DFT results

r2SCAN+rVV10 predicts that K2Te5 [#63] has a density of 4.63 g/cc, a formation energy with respect to competing phases of -4 meV atom⁻¹ and an atomization energy per atom of 2.67 eV/atom.